DFT results

crystal, symmetry, system, experiment, functional, remark, γ_surf [J/m^2]
In2MgLi5 (10-14) surface, R-3m, -, -, DFT-r2SCAN, -, 0.74
Mo, Im-3m, (110) surface, "Mo (bcc, Im-3m): mean surface energy 2.2 J/m²", r²SCAN+rVV10, -, 3.39
Ca3TeO6, P21/c, "(010) surface, ending in O over O and CaO", -, DFT-r2SCAN, -, 1.46
Zr5Sc4 (101) surface, I4/mmm, 8.1 Å film, -, PET-MAD-S 1.6 (machine-learned potential), -, 1.60
AuYSrSe3 (010) surface, P2_1/m, 4.1 Å film, -, DFT-PBEsol, -, 0.58
Pd8Mg (100) surface, I4/mmm, 16.5 Å film, -, DFT-r2SCAN, -, 1.82
Co15Mn2Sm2 (10-11) surface, R-3m, -, -, DFT-r2SCAN, -, 1.95
IrRuO4 (010) surface, Cmmm, terminated by O over RuIrO2, -, DFT-r2SCAN, -, 1.57
GaInZn2O5 (10-12) surface, P6_3/mmc, -, -, DFT-r2SCAN, -, 1.31
In3MgSc4 (001) surface, Pmma, -, -, DFT-r2SCAN, -, 1.15
VTaC (01-13) surface, P3m1, -, -, DFT-r2SCAN, -, 3.03
TiTa, P4/nmm, "(100) surface, 8.2 Å film", -, EAM (force field), -, 1.91
CuPdV3 (110) surface, I4mm, 8.5 Å film, -, MACE-MPA-0 (machine-learned potential), -, 1.79
ordered HgSe0.5S0.5 (112) surface, P-4m2, -, -, DFT-r2SCAN, -, 0.21
Sn2Sr6NF (221) surface, Fm-3m, -, -, DFT-r2SCAN, -, 0.76
MgZnO2, Pmc21, "(010) surface, 5.6 Å film", -, PET-OMat-S+D3(BJ) (machine-learned potential), -, 1.46
AlSr3O4F (100) surface, I4/mcm, -, -, DFT-r2SCAN, -, 1.14
BaTi(PO4)2, C2/m, (201) surface, -, DFT-r2SCAN, -, 0.76
BaTa2O6 (barium metatantalate), P-31m, "(11-20) surface plane, 5.3 Å film", -, DFT-r2SCAN, -, 0.76
double perovskite PtNiLa2O6 (111) surface, -, -, -, DFT-r2SCAN, -, 1.46
BiAgSr (001) surface, P4/nmm, 7.5 Å film, -, r²SCAN+D3(BJ), doubtful: it includes the strain energy of another functional's geometry, 0.48
hexagonal InNi2 (10-10) surface, P6_3/mmc, no spin, -, DFT-PBEsol, perhaps lowered by a distortion, 1.45
kagome-staircase nickel orthovanadate (010) surface, -, terminated by half a layer of O over NiVO2, -, r²SCAN+U, -, 1.28
CsCO3 (11-20) surface, R-3c, 11.9 Å film, -, DFT-r2SCAN, -, 0.16
CuGdO2 (01-15) surface, R-3m, terminated by half a layer of GdO2 over Cu, -, DFT-r2SCAN, -, 1.11
AgZn4Pd2AuO8, Pmmm, (010) surface, -, DFT-r2SCAN, may be polar, 1.18
CdSe (cadmium(II) selenide), I432, (510) surface plane, -, r²SCAN+rVV10, perhaps lowered by a distortion, 0.19
ZnSc3C (010) surface, Imma, -, -, DFT-r2SCAN, -, 1.31
Ti2Zr3Mg (110) surface, P4/mmm, 4.3 Å film, -, r²SCAN+SOC, doubtful: it includes the strain energy of another functional's geometry, 1.44
LaIr3SiB, P-6m2, (11-22) surface, -, DFT-r2SCAN, -, 1.61
C5H9CdClN2S3, P-1, "(001) surface, ending in H (out of CH2) over H (out of CH), C (out of CH), CH (out of CH2) and 2 H", -, r²SCAN+rVV10, -, 0.15
Cu2LaGe2 (103) surface, I4/mmm, terminated by Cu over Ge, -, DFT-r2SCAN, -, 1.01